GaAl2PAs2 (space group P3m1), -1.2% biaxial strain in the (0001) plane | PET-OMat-S (machine-learned potential) | ΔE vs. the undeformed cell: 3.391 meV/atom | half-trace of the in-plane stress tensor (compression negative): -2.004 GPa